Task: estimate the r2SCAN+rVV10 result for Ag3Au5S4 in P1.
Answer: net magnetization 0.0 μB per atom

Task: estimate the HSE06 result for B2C2Mg in Cmce.
Answer: net magnetization 0.0 μB per atom